Computed values

Within r2SCAN+rVV10 with HSE06 band edges, a Tb_Cs center in Cs3 Dy1 S6 Tb2 [C2/m] (Wyckoff site 4g, x = 0, y = 0.33, z = 0) (remark: further charges may be stable) is found to have a zero phonon line (hole capture at charge +1) of 2.36 eV.

Al1 Lu4 Mg3 [P4/mmm] ((001)-plane biaxial strain: +2.4%, cell clamped out of plane) was studied in AM05, where its density of states within about 0.2 eV of the Fermi level equals 0.843 states/eV per atom.

Within r2SCAN+U, Mn1 O6 Pt1 Sb1 [C2/c] is found to have a log moment slope with log volume of 0.66 and a hydrostatic bulk modulus of 143 GPa.

Hole carriers in Cu3 P1 S1 Se3 [Cm] was studied in r2SCAN + SOC (remark: The undoped crystal's own electrons and holes change the coefficient by 10 μV/K or more up to 10¹⁹ per cm³ at 600 K and up to 10²⁰ at 900 K, and the second set's often at heavier doping and lower temperature too. Those values, of which some even have their sign reversed, hang on the gap, and on giving electrons and holes the same relaxation time. r2SCAN usually makes a gap too narrow. HSE06 gives these bands a gap of 1.10 eV), where its highest power factor over relaxation time (300 K) equals 21 ×10¹⁰ W/(m K² s), its highest power factor over relaxation time (600 K) equals 63 ×10¹⁰ W/(m K² s) and its highest power factor over relaxation time (900 K) equals 92 ×10¹⁰ W/(m K² s).

Within DFT-r2SCAN, Hf2 Sc4 Zr1 [Immm] is found to have a resistivity times mean free path along worst axis of 45.3 ×10⁻¹⁶ Ω m² and a spin polarisation of current of 6 %.

Within r2SCAN+rVV10, C10H8MnN14 [P-1] is found to have an elastic constant (C24) of -0.5 GPa, an elastic constant (C25) of -2.5 GPa, an elastic constant (C26) of 2.9 GPa, an elastic constant (C34) of -2.0 GPa, an elastic constant (C35) of -1.6 GPa and an elastic constant (C36) of 0.4 GPa.

Within DFT-r2SCAN, V2Mo2Cr [Cmcm] (remark: metallic, and in good metals electrons carry most of the heat) is found to have a bulk over shear modulus of 2.04, a longitudinal sound speed of 6.13 km/s, a transverse sound speed of 3.34 km/s, a mean sound speed of 3.72 km/s, a Debye temperature of 460 K and a minimum lattice thermal conductivity of 1.2 W/(m K).

Within DFT-r2SCAN, Ag1 In2 Li1 Te4 [P222_1] is found to have a density of 5.26 g/cm³, an energy above competing phases of 0 meV/atom and a cohesive energy of 2.87 eV/atom.

Within r2SCAN+rVV10, TbHg(100) (Pm-3m)/indium nitride (10-10) (P6_3mc) (remark: this method failed a lab check: work of separation) is found to have a work of separation of 3.13 J/m².

F4 Lu1 Rb1 [Cmcm] was studied in DFT-r2SCAN, where its field gradient Vzz (Rb) equals 4.27 ×10²¹ V/m², its field gradient's asymmetry (Rb) equals 0.57, its quadrupole coupling size (Rb) equals 13.8 MHz, its highest NQR line (Rb) equals 7.25 MHz, its field gradient Vzz (Lu) equals -19.1 ×10²¹ V/m² and its field gradient's asymmetry (Lu) equals 0.09.

Within DFT-r2SCAN, Co6 Er1 Ge6 [P6/mmm] is found to have a plasma frequency of 2.23 eV, a rms Fermi velocity of 3.38 ×10⁵ m/s, a resistivity times mean free path of 35.8 ×10⁻¹⁶ Ω m², a lowest plasma frequency of 1.72 eV, a highest plasma frequency of 2.99 eV and a resistivity times mean free path along best axis of 20.8 ×10⁻¹⁶ Ω m².

Within DFT-HSE06, Na2CaTa2Nb2O8 [Pbcm] is found to have a computed band gap of 2.2 eV.

Ce1 Ir1 Si1 [P2_13] was studied in DFT-r2SCAN, where its reflectance (450 nm) equals 46 %, its reflectance (550 nm) equals 51 %, its reflectance (633 nm) equals 53 % and its reflectance (650 nm) equals 53 %.

Within r2SCAN + SOC, La2CoS [Cmcm] is found to have an orbital moments (spins along a, Co) of 0.066 μB and an orbital moments (spins along c, Co) of 0.068 μB.

Within DFT-r2SCAN, orthorhombic potassium calcium fluoride [Pnma] is found to have an energy above hull of 1 meV/atom, a cohesive energy of 4.83 eV/atom and a density of 2.73 g/cm³. In the lab, KCaF3 (Pnma) shows a density of 2.67 g/cm³ (single crystal, laser host, lightly Yb-doped).

a S2 Sb2 Se1(10-14) slab [R-3m] (Sb termination above S) was studied in r2SCAN+rVV10, where its outer atoms move out from slab middle (Sb) equals -0.60 Å.

Within DFT-r2SCAN, Co1 Cu3 [R-3m] (cell parameters taken from CoPt3) is found to have a lowest optical phonon at the zone centre (negative if imaginary) of 53.29 cm⁻¹.

Within r2SCAN with HSE06 band edges, a N_Se center in lanthanum copper oxyselenide [P4/nmm] is found to have a transition level above valence band (0/-1) of 0.88 eV and a transition level below conduction band (0/-1) of 1.83 eV.

Within SevenNet-l3i5 (machine-learned potential), Cu3Pt2Ni [P3m1] is found to have a formation energy of -0.1 eV per atom.

FeGa(BO3)2 [R-3] was studied in r2SCAN+U, where its Neel temperature equals 3.4 K, its mean field temperature equals 8.1 K, its Curie Weiss temperature equals -27 K, its magnon bandwidth equals 1.6 meV, its fastest magnon speed equals 0.83 km/s and its slowest magnon speed equals 0.23 km/s.

Si2 Te1 [Cmcm] was studied in r2SCAN + SOC (remark: The undoped crystal's own electrons and holes change the coefficient by 10 μV/K or more up to 10²⁰ per cm³ at 300 K, up to 10²⁰ at 600 K and up to 10²⁰ at 900 K, and the second set's often at heavier doping and lower temperature too. Those values, of which some even have their sign reversed, hang on the overlap, and on giving electrons and holes the same relaxation time. r2SCAN can close a real gap. HSE06 gives these bands a gap of 0.05 eV), where its undoped Seebeck coefficient (300 K) equals 11 μV/K and its undoped Seebeck coefficient (900 K) equals -23 μV/K.

Within DFT-PBEsol, potassium niobate [Amm2] ((001) plane strained biaxially by -1.2%) is found to have a lowest optical phonon at the zone centre (negative if imaginary) of 140.6 cm⁻¹, a mean electronic relative permittivity of 5.495 and a long-wavelength refractive index (mean over directions) of 2.344. Experiment gives unstrained KNbO3 (Amm2) an electronic permittivity of 4.69 and a refractive index of 2.2 (single crystal, at 633 nm).

Within r2SCAN+rVV10, La3 Sc1 Se4 [Cmmm] is found to have an interband ε2 (3 eV) of 1.8 and an interband ε2 (5 eV) of 6.7.

Within r2SCAN+rVV10, KGaPaCl6 [P-31c] is found to have a site moments (Pa) of 0.93 μB.